Calculated properties

Q: What does rev-vdW-DF2 give for ZrNF (P3m1)?
A: The cell volume V (Z = 1) is 45.84 Å³ and the volume per atom is 15.28 Å³.

Task: estimate the r2SCAN result for Heusler Ni2ZrAl.
Answer: cell volume (16 atoms) 225.1 Å³ and volume per atom 14.07 Å³

Q: What does PBEsol give for InAl2P2As (Imm2)?
A: The volume of the unit cell (12 atoms) is 272.7 Å³.

Task: estimate the PET-OMat-S (machine-learned potential) result for half-Heusler ScNiSb.
Answer: cell volume 227.4 Å³ and number of formula units Z 4

Task: estimate the r2SCAN result for RuPd16Si15 (Cm).
Answer: unit cell volume (64 atoms) 940.2 Å³

Q: What does PET-OMat-S (machine-learned potential) give for γ′-Fe4C?
A: The cell volume V is 53.22 Å³ and the number of atoms in the cell is 5.

Q: What does r2SCAN+rVV10 give for LiClO4·H2O (P1)?
A: The unit cell volume is 104.0 Å³ and the number of formula units Z is 1.

Task: estimate the r2SCAN result for Li6Tl2P (P-3m1, trigonal).
Answer: cell volume V (9 atoms) 152.5 Å³

Task: estimate the HSE06 result for Ta5V4Mo (Cm, monoclinic).
Answer: cell volume V (20 atoms) 317.0 Å³

Q: What does PBE give for 2H-AlN?
A: The cell volume (4 atoms) is 42.49 Å³.

Task: estimate the vdW-DF-cx result for GaVAs2I2 (Cm, monoclinic).
Answer: unit cell volume (12 atoms) 317.3 Å³

Task: estimate the r2SCAN+rVV10 result for V6MnCo (Amm2).
Answer: volume of the conventional unit cell 582.8 Å³ and number of formula units Z 6